Computed values

When Na2Cs2B10O17 (space group C2/c) is calculated with HSE06, with r2SCAN's spin-orbit correction, the calculated photodiode band gap is 6.46 eV.

We ran HSE06, with r2SCAN's spin-orbit correction on ordered Mg0.5Zn0.5Te (space group I-42d) (wavelength: 355, thickness: 2000, diameter: 80, bias: 5, gap: HSE06, bands: semilocal) and found that its calculated photodiode band gap is 2.54 eV.